Simulation summary

Crystal & Space group & System & Functional & Result \\
\hline
CaGaIrO$_6$ & P$\bar{3}$1c, No. 163 & T/K = 300 & r2SCAN & phonon thermal conductivity (κ$_{ph}$) 4.2 W m⁻¹ K⁻¹; isotopically pure lattice thermal conductivity 4.2 W m⁻¹ K⁻¹; lattice thermal conductivity at a grain size of 100 nm 3.0 W m⁻¹ K⁻¹; thermal diffusivity of the lattice 1.7 mm²/s; volumetric heat capacity at constant volume 2.54 MJ/(m³ K); heat-capacity-weighted anharmonic linewidth-to-frequency ratio in percent 3.2 \\
MnAs2O4 & P42/mbc & at 600 K & r2SCAN+U & lattice thermal conductivity (κ$_l$) along [100] 1.5 W m⁻¹ K⁻¹; lattice thermal conductivity along the b axis 1.5 W m⁻¹ K⁻¹; c-axis lattice thermal conductivity 2.9 W m⁻¹ K⁻¹ \\
Hg$_2$WO$_4$ & C2/c, No. 15 & T/K = 300 & r2SCAN+rVV10 & phonon thermal conductivity (κ$_{ph}$) 2.3 W m⁻¹ K⁻¹; isotopically pure lattice thermal conductivity 2.3 W m⁻¹ K⁻¹; lattice thermal conductivity at a grain size of 100 nm 1.7 W m⁻¹ K⁻¹; thermal diffusivity of the lattice 1.1 mm²/s; volumetric heat capacity at constant volume 2.09 MJ/(m³ K); heat-capacity-weighted anharmonic linewidth-to-frequency ratio in percent 2.7 \\
Ca$_2$BN$_2$F & Pnma, No. 62 & T/K = 300 & r2SCAN & lattice thermal conductivity (κ$_l$) along [100] 3.9 W m⁻¹ K⁻¹; lattice thermal conductivity along the b axis 6.8 W m⁻¹ K⁻¹; c-axis lattice thermal conductivity 2.7 W m⁻¹ K⁻¹ \\
SbSe$_2$ & C2/m, No. 12 & T/K = 300 & r2SCAN+rVV10 & lattice thermal conductivity (κ$_l$) along [100] 0.89 W m⁻¹ K⁻¹; lattice thermal conductivity along the b axis 2.9 W m⁻¹ K⁻¹; c-axis lattice thermal conductivity 1.1 W m⁻¹ K⁻¹ \\
2H-Ge & - & T/K = 600 & r2SCAN & lattice thermal conductivity (κ$_l$) along [100] 24 W m⁻¹ K⁻¹; lattice thermal conductivity along the b axis 24 W m⁻¹ K⁻¹; c-axis lattice thermal conductivity 21 W m⁻¹ K⁻¹ \\
La$_3$In$_2$Ga$_3$O$_{12}$ & Ia$\bar{3}$d, No. 230 & T/K = 300 & r2SCAN & phonon thermal conductivity (κ$_{ph}$) 7.1 W m⁻¹ K⁻¹; isotopically pure lattice thermal conductivity 7.7 W m⁻¹ K⁻¹; lattice thermal conductivity at a grain size of 100 nm 3.7 W m⁻¹ K⁻¹; thermal diffusivity of the lattice 2.9 mm²/s; volumetric heat capacity at constant volume 2.42 MJ/(m³ K); heat-capacity-weighted anharmonic linewidth-to-frequency ratio in percent 1.5 \\
PbB$_4$O$_7$ & Pmn2$_1$, No. 31 & T/K = 300 & r2SCAN & phonon thermal conductivity (κ$_{ph}$) 9.2 W m⁻¹ K⁻¹; isotopically pure lattice thermal conductivity 9.4 W m⁻¹ K⁻¹; lattice thermal conductivity at a grain size of 100 nm 6.7 W m⁻¹ K⁻¹; thermal diffusivity of the lattice 3.6 mm²/s; volumetric heat capacity at constant volume 2.52 MJ/(m³ K); heat-capacity-weighted anharmonic linewidth-to-frequency ratio in percent 0.91 \\
IrAsS & Pca2$_1$, No. 29 & T/K = 600 & r2SCAN & lattice thermal conductivity (κ$_l$) along [100] 16 W m⁻¹ K⁻¹; lattice thermal conductivity along the b axis 15 W m⁻¹ K⁻¹; c-axis lattice thermal conductivity 17 W m⁻¹ K⁻¹ \\
Sr$_3$InP$_3$ & Pnma, No. 62 & T/K = 300 & r2SCAN+rVV10 & phonon thermal conductivity (κ$_{ph}$) 2.1 W m⁻¹ K⁻¹; isotopically pure lattice thermal conductivity 2.1 W m⁻¹ K⁻¹; lattice thermal conductivity at a grain size of 100 nm 1.5 W m⁻¹ K⁻¹; thermal diffusivity of the lattice 1.5 mm²/s; volumetric heat capacity at constant volume 1.43 MJ/(m³ K); heat-capacity-weighted anharmonic linewidth-to-frequency ratio in percent 1.8 \\
Ca$_3$MgMnO$_6$ & R$\bar{3}$c, No. 167 & T/K = 300 & r2SCAN+U & lattice thermal conductivity (κ$_l$) along [100] 6.1 W m⁻¹ K⁻¹; lattice thermal conductivity along the b axis 6.1 W m⁻¹ K⁻¹; c-axis lattice thermal conductivity 9.5 W m⁻¹ K⁻¹ \\
SrSnB2S6 & R-3 & at 300 K & r2SCAN & lattice thermal conductivity (κ$_l$) along [100] 1.6 W m⁻¹ K⁻¹; lattice thermal conductivity along the b axis 1.6 W m⁻¹ K⁻¹; c-axis lattice thermal conductivity 1.1 W m⁻¹ K⁻¹ \\